Simulation summary

formula; symmetry; functional; one-dimensional r.m.s. amplitude of vibration of lanthanum atoms at 298 K [Å]; one-dimensional r.m.s. amplitude of vibration of oxygen atoms at 298 K [Å]; one-dimensional r.m.s. amplitude of vibration of fluorine atoms at 298 K [Å]
tetragonal LaOF; P4/nmm; r2SCAN; 0.068; 0.082; 0.103